We ran r2SCAN meta-GGA on Y₃Si₅ in contact with Si (111), with interfacial Mg and found that its interface energy per unit area is 0.38 J/m^2.
When ZrC on SiGe(110) is calculated with r2SCAN meta-GGA, the interface energy per unit area is 0.81 J/m^2.
When ZrRu₂ in contact with GaN (0001) is calculated with r2SCAN meta-GGA, the interface energy per unit area is 0.72 J/m^2.
When HfSi in contact with Ge (001) is calculated with r2SCAN meta-GGA, the interface energy per unit area is 1.23 J/m^2.
We ran r2SCAN meta-GGA on NbPt₂ in contact with ZnTe (001) and found that its interface energy per unit area is 1.32 J/m^2.
When Gd₅Si₃ in contact with GaN (0001) is calculated with r2SCAN meta-GGA, the interface energy per unit area is 0.17 J/m^2.
We ran r2SCAN meta-GGA on ZrSi₂ in contact with ZnS (001) and found that its interface energy per unit area is -0.279 J/m^2.
When YIr₂ in contact with 6H-SiC (000-1) is calculated with r2SCAN meta-GGA, the interface energy per unit area is 1.26 J/m^2.
We ran r2SCAN meta-GGA on GdB₆ in contact with SiGe (110) and found that its interface energy per unit area is 1.26 J/m^2.
We ran r2SCAN meta-GGA on C49-TiSi2 on Si(001), with segregated O and found that its interface energy per unit area is 0.64 J/m^2.
We ran r2SCAN meta-GGA on LaZn in contact with α-Ga₂O₃ (0001) and found that its interface energy per unit area is -5.84 J/m^2.
We ran r2SCAN meta-GGA on Y₅Ge₃ in contact with Ge (111) and found that its interface energy per unit area is -0.05 J/m^2.
When BePd in contact with InGaAs₂ (001) is calculated with r2SCAN meta-GGA, the interface energy per unit area is 0.80 J/m^2.
We ran r2SCAN meta-GGA on Rh₂Ge in contact with Si (001) and found that its interface energy per unit area is -0.63 J/m^2.
When RhAs on β-Ga2O3(100) is calculated with r2SCAN meta-GGA, the interface energy per unit area is 1.60 J/m^2.
We ran r2SCAN meta-GGA on MoSi₂ in contact with Ge (111) and found that its interface energy per unit area is 1.68 J/m^2.
When Nb on 3C-SiC(110) is calculated with r2SCAN meta-GGA, the interface energy per unit area is 1.52 J/m^2.
When Ti₅Si₃ in contact with ZnSe (110) is calculated with r2SCAN meta-GGA, the interface energy per unit area is 0.78 J/m^2.
We ran r2SCAN meta-GGA on Rh in contact with CdZnTe₂ (001) and found that its interface energy per unit area is 0.77 J/m^2.
When Sb in contact with 3C-SiC (110) is calculated with r2SCAN meta-GGA, the interface energy per unit area is 2.11 J/m^2.
We ran r2SCAN meta-GGA on Ti2AlC on Ga2AsP(001) and found that its interface energy per unit area is -0.25 J/m^2.